| Compound | Symmetry | Method | Remark | Result |
|---|---|---|---|---|
| Y3Sb2Te | No. 164 | PBEsol | - | conventional cell volume 171.2 Å³; number of atoms in the cell 6 |
| Cd2Ge2AsP3 | No. 5 | r2SCAN | - | conventional cell volume 369.9 Å³; number of atoms in the cell 16 |
| Sc8AlInBi2N4 | No. 44 | r2SCAN | - | unit cell volume 550.2 Å³; number of atoms in the cell 32; volume per atom 17.19 Å³ |
| Ba2CuSi | No. 160 | r2SCAN | - | volume of the unit cell (hexagonal axes, 12 atoms) 448.1 Å³ |
| Mn2Fe4MgZnN2 | No. 139 | r2SCAN | - | volume of the conventional unit cell (20 atoms) 234.6 Å³ |
| YBi24Ga7O48 | No. 8 | r2SCANh | - | cell volume V (Z = 2) 2499 Å³; volume per atom 15.62 Å³ |
| PdIn2 | No. 123 | PBEsol | - | cell volume V (3 atoms) 62.32 Å³ |
| ZrN | No. 216 | r2SCAN | - | volume of the unit cell 122.1 Å³; number of formula units Z 4; volume per atom 15.27 Å³ |
| ScGa2O2 | No. 14 | r2SCAN | - | conventional cell volume 604.8 Å³; number of formula units Z 8 |
| Bi3GaTe6 | No. 14 | r2SCAN+rVV10 | - | volume of the unit cell (Z = 8) 2783 Å³; volume per atom 34.79 Å³ |
| AgSbO3 | Fd-3m | PBE | - | unit cell volume 1137 Å³; number of atoms in the cell 80 |
| Na4AuH3 | Fmmm | PBEsol | - | volume of the unit cell (Z = 8) 1124 Å³ |
| Ru2Ni | No. 15 | PET-OMat-S (machine-learned potential) | - | cell volume V 153.8 Å³; number of formula units Z 4 |
| ordered Cd0.25Zn0.75Se | No. 156 | PBEsol | - | conventional cell volume 189.7 Å³; number of atoms in the cell 8; volume per atom 23.72 Å³ |
| Rb2NaInF6 | No. 87 | r2SCAN | doubtful | unit cell volume (20 atoms) 324.6 Å³ |
| eta-AuSn4 | Ccce | r2SCAN | - | cell volume 510.7 Å³; number of formula units Z 4; volume per atom 25.54 Å³ |
| Zn3CdSSe2Te | No. 6 | PET-OMat-S+D3(BJ) (machine-learned potential) | - | unit cell volume 197.2 Å³; number of formula units Z 1 |
| Si2N3H | Cmc21 | PBE | - | unit cell volume (24 atoms) 246.7 Å³; volume per atom 10.28 Å³ |
| Al5NP4 | No. 44 | PET-MAD-S 1.6 (machine-learned potential) | - | cell volume V 361.8 Å³; number of atoms in the cell 20; volume per atom 18.09 Å³ |
| AgBiP2S6 | No. 2 | r2SCAN+rVV10 | - | unit cell volume (Z = 2) 437.6 Å³ |
| LaIrSiP | No. 129 | r2SCAN | - | unit-cell volume 160.2 Å³; number of atoms in the cell 8 |
| SnSe2 | Pnnm | PBE | - | unit cell volume 165.1 Å³; number of atoms in the cell 6 |
| CaHfZrIr2 | No. 119 | PET-OMAD-S (machine-learned potential) | - | volume of the conventional unit cell (10 atoms) 216.7 Å³ |
| La3Y3Zn3Al2Ga | No. 44 | PBEsol | - | unit cell volume 578.8 Å³; number of formula units Z 2 |